DFT results

KSb5S8 (Pc) / r2SCAN+D4 / unit cell volume (Z = 4): 1462 Å³
KCu4As2 (R-3m) / DFT (PBEsol) / unit cell volume (hexagonal axes): 366.9 Å³ / number of atoms in the cell: 21
ScV2Ni2N5 (Cmmm) / DFT (PBEsol) / unit cell volume: 273.8 Å³ / number of formula units Z: 2 / volume per atom: 13.69 Å³
KPdRuF$_7$ (C2/c) / DFT (r2SCAN) / unit cell volume: 656.0 Å³ / number of atoms in the cell: 40 / volume per atom: 16.40 Å³
In$_3$GaTeS$_3$ (Pm) / DFT (r2SCAN) / unit cell volume: 209.4 Å³ / number of atoms in the cell: 8 / volume per atom: 26.18 Å³
Mn$_3$Fe$_3$Cd$_2$ (P$\bar{6}$m2) / DFT (PBEsol) / unit cell volume: 103.6 Å³ / number of formula units Z: 1
ScPd$_2$Sb (I4/mmm) / DFT (LDA) / unit cell volume: 134.1 Å³ / number of formula units Z: 2
HfSi5N8 (I-4) / PBE+rVV10L / unit cell volume (28 atoms): 297.1 Å³ / volume per atom: 10.61 Å³